First-principles data

compound; space group; case; theory; remark; Seebeck coefficient at 900 K (doping 1e+18 per cm³) [μV/K]; Seebeck coefficient at 900 K (doping 1e+19 per cm³) [μV/K]; Seebeck coefficient at 900 K (doping 1e+20 per cm³) [μV/K]; Seebeck coefficient at 900 K (doping 1e+21 per cm³) [μV/K]
lithium hexafluoroniobate; No. 148; holes; HSE06 with spin–orbit coupling; The holes are so heavy that they may hop rather than move in bands, which the calculation assumes; 952; 754; 555; 357
trihafnium tetranitride; No. 12; electrons; r²SCAN with spin–orbit coupling; -; -630; -437; -242; -81
Ca2SiB2O7; P-421m; holes; HSE06 with spin–orbit coupling; The holes are so heavy that they may hop rather than move in bands, which the calculation assumes; 896; 698; 499; 301
LiTbGe; P-62m; holes; r²SCAN with spin–orbit coupling; The undoped crystal's own electrons and holes change the coefficient by 10 μV/K or more up to 10²⁰ per cm³ at 300 K, up to 10²⁰ at 600 K and up to 10²¹ at 900 K, and the second set's often at heavier doping and lower temperature too. Those values, of which some even have their sign reversed, hang on the overlap, and on giving electrons and holes the same relaxation time. r2SCAN can close a real gap. In the DFT code and without spin-orbit coupling, HSE06 gives these bands no gap; -28; -25; 4; 100
NaYS2; R-3m; holes; r²SCAN with spin–orbit coupling; -; 777; 579; 382; 194
As2Se3; C2/m; holes; HSE06 with spin–orbit coupling; -; 420; 523; 330; 135
tetragonal Rb2KScF6; -; electrons; r²SCAN with spin–orbit coupling; -; -610; -414; -229; -101
Al2WO6 (aluminum tungsten oxide); No. 162; holes; r²SCAN with spin–orbit coupling; -; 750; 553; 359; 191